Computed values

FePtNi2N (P4/mmm) by MACE-MPA-0 (machine-learned potential) (remark: not the ground state) -> cell volume (Z = 1) 55.15 Å³
Pd3Co7 (C2/m, monoclinic) by EAM (force field) -> cell volume (20 atoms) 249.2 Å³
Ag3AsS4 (Pmn21) by r2SCAN+rVV10 -> cell volume (Z = 2) 349.1 Å³
VPd2Ni (P4/mmm) by SevenNet-l3i5 (machine-learned potential) -> cell volume (4 atoms) 56.47 Å³
matlockite-type SrFBr by DFT (LDA) -> cell volume (Z = 2) 121.4 Å³
TaNb5C3Te6 (Cm, monoclinic) by r2SCAN+D3(BJ) -> cell volume 600.1 Å³, number of formula units Z 2
HgBr (I4/mmm) by optB86b-vdW -> cell volume 243.6 Å³, number of atoms in the cell 8, volume per atom 30.45 Å³
CeCuGeH (P-3m1, trigonal) by DFT (PBE) -> cell volume 125.5 Å³, number of atoms in the cell 8, volume per atom 15.68 Å³
K2CaCdBi2 (P-4m2, tetragonal) by hybrid DFT (HSE06) -> cell volume 221.0 Å³, number of formula units Z 1, volume per atom 36.84 Å³
CuCd(SeO3)2 (P2_1/c, monoclinic) by DFT (PBEsol) -> cell volume (Z = 4) 566.0 Å³
Ba2AgAu4Sb3 (P-4m2) by DFT (PBEsol) -> cell volume (10 atoms) 251.2 Å³
Sc12Ni6Ge (Im-3, cubic) by DFT (r2SCAN) -> cell volume (Z = 2) 715.2 Å³, volume per atom 18.82 Å³
Mn4Pt4Ni (I4/mmm, tetragonal) by SevenNet-0 (machine-learned potential) (remark: not the ground state) -> cell volume (Z = 2) 233.6 Å³, volume per atom 12.98 Å³
SrTaO3 (I4/mcm, tetragonal) by DFT (r2SCAN) -> cell volume (20 atoms) 262.7 Å³
MgNi2Ga (Pm-3m) by SOGGA -> cell volume 201.8 Å³, number of atoms in the cell 16, volume per atom 12.61 Å³
Cs7Np3O6Cl12 (I-43d, cubic) by r2SCAN+rVV10 -> cell volume 3297 Å³, number of atoms in the cell 112
Rb2Cd2SSe2 (C2/m) by r2SCAN+D3(BJ)-ATM -> cell volume 432.5 Å³, number of atoms in the cell 14
LiMn2P3O10 (P2_1/m, monoclinic) by r2SCAN+U -> cell volume (32 atoms) 366.7 Å³
SnF3 (C2/m, monoclinic) by HSE06+D3 -> cell volume (Z = 4) 206.3 Å³, volume per atom 12.90 Å³
iridium (I4/mmm, tetragonal) by DFT (r2SCAN) -> cell volume 29.33 Å³, number of atoms in the cell 2
NiZnAs (F-43m, cubic) by hybrid DFT (HSE06) -> cell volume (Z = 4) 177.5 Å³
Ti2VPt (Ama2, orthorhombic) by DFT (r2SCAN) -> cell volume (Z = 4) 240.7 Å³, volume per atom 15.04 Å³
IrAg7 (Fm-3m, cubic) by DFT (LDA) -> cell volume 500.5 Å³, number of atoms in the cell 32
Zn2PN3 (Cmc2_1, orthorhombic) by DFT (r2SCAN) -> cell volume (Z = 4) 250.6 Å³